{"compound": "cubic FeIr7", "space_group": "Fm-3m, cubic", "method": "r²SCAN", "density [g/cm^3]": 20.73, "decomposition energy (negative if stable) [meV atom⁻¹]": -21, "cohesive energy (E_coh) [eV per atom]": 6.89, "DOS at EF [per eV per atom]": 0.73}
{"compound": "rhombohedral TiFeCoGe", "space_group": "R-3m, rhombohedral", "method": "r²SCAN", "density [g/cm^3]": 8.00, "decomposition energy (negative if stable) [meV atom⁻¹]": 74, "cohesive energy (E_coh) [eV per atom]": 4.87, "DOS at EF [per eV per atom]": 0.29}
{"compound": "orthorhombic K2AuOI", "space_group": "Imma, orthorhombic", "method": "GGA-PBE", "density [g/cm^3]": 4.98, "decomposition energy (negative if stable) [meV atom⁻¹]": 148, "cohesive energy (E_coh) [eV per atom]": 2.82}
{"compound": "BiCl", "space_group": "C2/m", "method": "r2SCAN+D4", "density [g/cm^3]": 6.35}